DFT results

We ran DFT-r2SCAN on monoclinic Ca₈CuN₂ (space group C2/m, monoclinic) and found that its elastic stiffness C44 is 11.6 GPa, its elastic stiffness C55 is 15.4 GPa, its elastic stiffness C66 is 8.6 GPa, its elastic stiffness C15 is -0.5 GPa, its elastic stiffness C25 is 1.7 GPa and its elastic stiffness C35 is -2.9 GPa.

We ran DFT-r2SCAN on rhombohedral La₆PtO₁₂ (space group R-3, rhombohedral) and found that its elastic stiffness C15 is -2.5 GPa.

When monoclinic Ca₃Zn₄Sn₂ (space group C2/m, monoclinic) is calculated with DFT-r2SCAN, the elastic stiffness C44 is 45.2 GPa, the elastic stiffness C55 is 26.5 GPa, the elastic stiffness C66 is 43.8 GPa, the elastic stiffness C15 is -25.9 GPa, the elastic stiffness C25 is 1.9 GPa and the elastic stiffness C35 is -18.7 GPa.

When orthorhombic AlSbO₃ (space group P2₁2₁2₁, orthorhombic) is calculated with r²SCAN+rVV10, the elastic stiffness C44 is 15.7 GPa, the elastic stiffness C55 is 32.1 GPa and the elastic stiffness C66 is 29.9 GPa.

When CaMg2In (space group F-43m) is calculated with DFT-r2SCAN, the elastic stiffness C11 is 54.2 GPa, the elastic stiffness C12 is 30.7 GPa and the elastic stiffness C44 is 37.7 GPa.

When Ba3Ca2Au2 (space group C2/m) is calculated with DFT-r2SCAN, the elastic stiffness C46 is -0.9 GPa.

We ran r²SCAN+rVV10 on C7H11NO3S (space group Cc) and found that its elastic stiffness C11 is 23.5 GPa, its elastic stiffness C12 is 14.1 GPa, its elastic stiffness C13 is 7.0 GPa, its elastic stiffness C22 is 26.4 GPa, its elastic stiffness C23 is 6.3 GPa and its elastic stiffness C33 is 34.4 GPa.

When orthorhombic AgAuAl (space group Cmcm, orthorhombic) is calculated with DFT-r2SCAN, the elastic stiffness C11 is 162 GPa, the elastic stiffness C12 is 106 GPa, the elastic stiffness C13 is 78.2 GPa, the elastic stiffness C22 is 102 GPa, the elastic stiffness C23 is 86.2 GPa and the elastic stiffness C33 is 146 GPa.

When monoclinic CuInZrTe₃ (space group P2₁/m, monoclinic) is calculated with r²SCAN+rVV10, the elastic stiffness C11 is 42.0 GPa, the elastic stiffness C12 is 18.0 GPa, the elastic stiffness C13 is 31.0 GPa, the elastic stiffness C22 is 76.7 GPa, the elastic stiffness C23 is 19.0 GPa and the elastic stiffness C33 is 52.6 GPa.

We ran DFT-r2SCAN on rhombohedral TaV₂C₂ (space group R-3m, rhombohedral) and found that its elastic stiffness C11 is 498 GPa, its elastic stiffness C12 is 114 GPa, its elastic stiffness C13 is 150 GPa, its elastic stiffness C33 is 448 GPa, its elastic stiffness C44 is 94.3 GPa and its elastic stiffness C14 is -21.6 GPa.

We ran r²SCAN+U+rVV10 on monoclinic Mn₂ZrF₈·6H₂O (space group C2/c, monoclinic) and found that its elastic stiffness C11 is 87.0 GPa, its elastic stiffness C12 is 33.5 GPa, its elastic stiffness C13 is 36.9 GPa, its elastic stiffness C22 is 74.6 GPa, its elastic stiffness C23 is 33.2 GPa and its elastic stiffness C33 is 73.5 GPa.

We ran DFT-r2SCAN on V4Mo3Cr (space group P4/mmm) and found that its elastic stiffness C11 is 357 GPa, its elastic stiffness C12 is 115 GPa, its elastic stiffness C13 is 116 GPa, its elastic stiffness C33 is 339 GPa, its elastic stiffness C44 is 38.9 GPa and its elastic stiffness C66 is 47.0 GPa.

When rhombohedral ScRh₄Ga₃ (space group R-3m, rhombohedral) is calculated with DFT-r2SCAN, the elastic stiffness C11 is 304 GPa, the elastic stiffness C12 is 145 GPa, the elastic stiffness C13 is 132 GPa, the elastic stiffness C33 is 329 GPa, the elastic stiffness C44 is 76.2 GPa and the elastic stiffness C14 is -3.6 GPa.

We ran r²SCAN+rVV10 on monoclinic La₄PSe₂S (space group P2/m, monoclinic) and found that its elastic stiffness C44 is 64.4 GPa, its elastic stiffness C55 is 63.3 GPa, its elastic stiffness C66 is 45.3 GPa, its elastic stiffness C15 is -26.9 GPa, its elastic stiffness C25 is 27.1 GPa and its elastic stiffness C35 is 0.5 GPa.

When tetragonal vanadyl phosphate (space group P4/n, tetragonal) is calculated with r²SCAN+rVV10, the elastic stiffness C11 is 209 GPa, the elastic stiffness C12 is 17.8 GPa, the elastic stiffness C13 is 25.6 GPa, the elastic stiffness C33 is 50.7 GPa, the elastic stiffness C44 is 40.7 GPa and the elastic stiffness C66 is 82.3 GPa.

When orthorhombic Ca₂MnCrN₄ (space group Pmmn, orthorhombic) is calculated with DFT-r2SCAN (remark: elastically unstable), the elastic stiffness C11 is 201 GPa, the elastic stiffness C12 is 54.3 GPa, the elastic stiffness C13 is 55.0 GPa, the elastic stiffness C22 is 220 GPa, the elastic stiffness C23 is 96.7 GPa and the elastic stiffness C33 is 207 GPa.